Calculated properties

| crystal | symmetry | system | method | remark | total magnetization of the cell [μB] | maximum atom-resolved spin moment [μB] |
|---|---|---|---|---|---|---|
| orthorhombic HfZrTi2O8 | C222, No. 21 | neutral V_{O} center (next to 2 Ti and 1 Zr), simulation box of 36 atoms | WC | doubtful: the moment doesn't fit the electron count, so bands are partly filled on this k-mesh | 1.343 | 0.322 |
| trigonal Ga5AlPAs5 | P3m1, No. 156 | Te_{As} center (site 4 of 5), Te doping level: 20% | HSE06 | doubtful | 0.487 | 0.095 |
| monoclinic Be3ZnO3Se | Pm, No. 6 | Cu_{Zn} center, 1/4 substitution | PBE | doubtful | 0.333 | 0.070 |
| SnSi5Ge6 | P3m1 | In substituting for Sn, 1 in 4 | HSE06 | doubtful | 0.000 | 0.000 |
| trigonal SnSi3 | P3m1, No. 156 | Sb_{Sn} center, 1/9 substitution | PBE | doubtful | 0.482 | 0.007 |
| cubic potassium tantalum oxide | - | neutral V_{Ta} center, simulation box of 35 atoms | BLYP | - | 5.001 | 0.506 |
| rhombohedral MgScAlO4 | R3m, No. 160 | Sn_{Al} center, (0001) biaxial strain ε∥ = +0.5% (ordered-cell indexing), 1 of 4 sublattice sites | PBE | doubtful | 0.123 | 0.034 |
| PbSb2O6-type strontium metaantimonate | - | neutral V_{Sb} center, simulation box of 27 atoms | PBE | - | 5 | 0.574 |
| monoclinic Si5GeN8 | Pm, No. 6 | In_{Si} center (site 1 of 5), 1/10 substitution | r2SCAN | - | 0.998 | 0.235 |
| In5GaP3As3 | P3m1 | Ge substituting for In (site 4 of 5), 1 in 20 | PBE+D3(BJ) | doubtful | 0.446 | 0.072 |
| NaLi3S2 | Fd-3m | neutral F interstitial, 24-atom cell | LDA | - | 1.001 | 0.103 |
| Hf2ZrS3Se3 | P3m1 | Br substituting for S (site 3 of 3), 1 in 12 | rSCAN | doubtful | 0.393 | 0.095 |